Calculated properties

## chalcopyrite-type AgFeS₂
r²SCAN and HSE06 results
largest longitudinal e: 0.18 C/m²
largest longitudinal d: 4.6 pC/N
largest shear d: 8.7 pC/N
size of hydrostatic d: 0.0 pC/N
largest longitudinal g: 45.2 mV m/N
largest thickness coupling k2: 0.4 %

## Na₃VO₄·3H₂O (space group R3)
r2SCAN results
largest longitudinal e: 0.62 C/m²
largest longitudinal d: 9.9 pC/N
largest shear d: 17.4 pC/N
size of hydrostatic d: 8.1 pC/N
largest longitudinal g: 151 mV m/N
largest thickness coupling k2: 7.0 %

## BiSb₃Te₆ (space group Cm)
r²SCAN+rVV10 and r²SCAN results
largest longitudinal e: 0.41 C/m²
largest longitudinal d: 5.4 pC/N
largest shear d: 9.3 pC/N
size of hydrostatic d: 2.7 pC/N
largest longitudinal g: 9.7 mV m/N
largest thickness coupling k2: 0.2 %

## AlMoO₆Sc₂ (space group R3)
r²SCAN+U and HSE06 results
largest longitudinal e: 0.93 C/m²
largest longitudinal d: 4.6 pC/N
largest shear d: 5.6 pC/N
size of hydrostatic d: 2.4 pC/N
largest longitudinal g: 34.5 mV m/N
largest thickness coupling k2: 2.4 %

## SrGeS2 (space group Pm)
r2SCAN results
largest longitudinal e: 0.52 C/m²
largest longitudinal d: 8.4 pC/N
largest shear d: 15.2 pC/N
size of hydrostatic d: 4.5 pC/N
largest longitudinal g: 76.7 mV m/N
largest thickness coupling k2: 1.8 %

## BaGeSe₄Zn (space group Ama2)
r²SCAN+rVV10 and r²SCAN results
largest longitudinal e: 0.12 C/m²
largest longitudinal d: 4.4 pC/N
largest shear d: 8.2 pC/N
size of hydrostatic d: 0.0 pC/N
largest longitudinal g: 55.1 mV m/N
largest thickness coupling k2: 0.4 %

## CaMn₂O₁₄P₄ (space group P1)
r²SCAN+U and HSE06 results
largest longitudinal e: 0.85 C/m²
largest longitudinal d: 17.0 pC/N
largest shear d: 24.2 pC/N
size of hydrostatic d: 11.7 pC/N
largest longitudinal g: 222 mV m/N
largest thickness coupling k2: 10.0 %

## BaSe₃ (space group P4̄2₁m)
r²SCAN+rVV10 and r²SCAN results
largest longitudinal e: 0.22 C/m²
largest longitudinal d: 3.8 pC/N
largest shear d: 7.1 pC/N
size of hydrostatic d: 0.0 pC/N
largest longitudinal g: 31.6 mV m/N
largest thickness coupling k2: 0.6 %

## BaSeSrTe (space group R3m)
r²SCAN+rVV10 and r²SCAN results
largest longitudinal e: 0.08 C/m²
largest longitudinal d: 1.1 pC/N
largest shear d: 2.0 pC/N
size of hydrostatic d: 0.8 pC/N
largest longitudinal g: 10.9 mV m/N
largest thickness coupling k2: 0.1 %

## ordered In₀.₁₂₅Ga₀.₈₇₅As (space group F4̄3m)
r2SCAN results
largest longitudinal e: 0.27 C/m²
largest longitudinal d: 2.4 pC/N
largest shear d: 4.1 pC/N
size of hydrostatic d: 0.0 pC/N
largest longitudinal g: 19.0 mV m/N
largest thickness coupling k2: 0.4 %